Simulation summary

* Ag6TeO6 in R-3: r2SCAN vibrational entropy (50 K) 79 J/(mol K), vibrational entropy (100 K) 173 J/(mol K), vibrational entropy (200 K) 312 J/(mol K), vibrational entropy (298 K) 415 J/(mol K), vibrational entropy (600 K) 621 J/(mol K), vibrational entropy (1000 K) 783 J/(mol K)
* tetragonal Au2Cs3I7 in I4/mmm: r2SCAN+rVV10 energy above hull 41 meV/atom, cohesive energy 2.62 eV/atom, states at Fermi level 0.14 per eV per atom, unenhanced Sommerfeld coefficient 4.0 mJ/(mol K²), density 5.65 g/cm³, formation energy with spin-orbit coupling -0.929 eV/atom
* tetragonal AlCuPtTi in P4_2/mmc: PBEsol+DMFT electronic heat capacity coefficient γ 21.500 mJ/(mol K²)
* monoclinic discandium trisulfide (Sc2S3) in C2/m: PET-OMAD-S (machine-learned potential) lowest optical phonon at the zone centre (negative if imaginary) 127.6 cm⁻¹, mean linear thermal expansion coefficient at 300 K 10.89 10⁻⁶/K, mean Grüneisen parameter at 300 K 1.054, heat capacity at constant pressure at 300 K 113.40 J/(mol K), entropy at 298.15 K 129.25 J/(mol K) [experiment: Sc2S3 (Fddd): standard entropy = 29.5 cal/(mol K) (298 K)]
* cubic Cr3V in Fm-3m: r2SCAN lowest optical phonon at the zone centre (negative if imaginary) 296.7 cm⁻¹, mean linear thermal expansion coefficient at 300 K 6.183 10⁻⁶/K, mean Grüneisen parameter at 300 K 1.553, heat capacity at constant pressure at 300 K 89.20 J/(mol K), entropy at 298.15 K 86.72 J/(mol K)
* AuCu3-type Tl3Y: PBEsol lowest optical phonon at the zone centre (negative if imaginary) 60.15 cm⁻¹, mean linear thermal expansion coefficient at 300 K 19.99 10⁻⁶/K, mean Grüneisen parameter at 300 K 2.120, heat capacity at constant pressure at 300 K 103.72 J/(mol K), entropy at 298.15 K 210.68 J/(mol K)
* MgFe(SeO4)2 in I-4m2: r2SCAN+U isochoric heat capacity (50 K) 42 J/(mol K), isochoric heat capacity (100 K) 108 J/(mol K), isochoric heat capacity (200 K) 182 J/(mol K), isochoric heat capacity (298 K) 221 J/(mol K), isochoric heat capacity (600 K) 271 J/(mol K), isochoric heat capacity (1000 K) 288 J/(mol K)
* YPd2Al in P63/mmc: r2SCAN energy above hull 0.0 meV/atom, cohesive energy 4.94 eV/atom, states at Fermi level 0.54 per eV per atom, unenhanced Sommerfeld coefficient 5.04 mJ/(mol K²), density 7.29 g/cm³
* tetragonal Au5GeMg4 in P4/mmm: r2SCAN energy above hull 70 meV/atom, cohesive energy 3.22 eV/atom, states at Fermi level 0.26 per eV per atom, unenhanced Sommerfeld coefficient 6.1 mJ/(mol K²), density 10.88 g/cm³, formation energy with spin-orbit coupling -0.444 eV/atom
* tetragonal IrMg2Pt in P4/mmm: r2SCAN energy above hull 31 meV/atom, cohesive energy 4.68 eV/atom, states at Fermi level 0.28 per eV per atom, unenhanced Sommerfeld coefficient 2.64 mJ/(mol K²), density 12.05 g/cm³, formation energy with spin-orbit coupling -0.593 eV/atom
* rhombohedral Co3V (0001) in R-3m, 13.9 Å thin film: PBEsol+DMFT electronic heat capacity coefficient γ 22.584 mJ/(mol K²)
* hexagonal LaPtSb in P6_3/mmc: r2SCAN+rVV10 energy above hull 0.0 meV/atom, cohesive energy 5.70 eV/atom, states at Fermi level 0.26 per eV per atom, unenhanced Sommerfeld coefficient 1.83 mJ/(mol K²), density 10.02 g/cm³, formation energy with spin-orbit coupling -1.298 eV/atom